Calculated properties

rev-vdW-DF2 predicts that rhombohedral dibarium nitride (space group R3̄m) has a unit cell volume (hexagonal axes, 9 atoms) of 320.3 Å³.

r²SCAN+rVV10 predicts that monoclinic Li₂Se₃Sn (space group Cc) has a unit cell volume of 605.8 Å³, a number of atoms in the cell of 24 and a volume per atom of 25.24 Å³.

r²SCAN+D3(BJ) predicts that trigonal ClH₂I₃LaSc (space group P3m1) has a unit cell volume (16 atoms) of 402.0 Å³.

SevenNet-l3i5 (machine-learned potential) gives monoclinic AgAuGeO₂ (space group C2/c) a unit cell volume (20 atoms) of 322.5 Å³ and a volume per atom of 16.12 Å³.

r2SCAN gives Rb3NbO8 (space group I-42m) a unit cell volume (24 atoms) of 401.5 Å³.

rev-vdW-DF2 predicts that orthorhombic AtNZr (space group Pmmn) has a unit cell volume of 152.2 Å³ and a number of formula units Z of 2.

PET-OMAD-S (machine-learned potential) gives trigonal Ag₂H (space group P3̄m1) a unit cell volume (3 atoms) of 36.06 Å³.

PBEsol predicts that monoclinic LaLi₂LuTe₄ (space group P2/m) has a unit cell volume (8 atoms) of 227.6 Å³.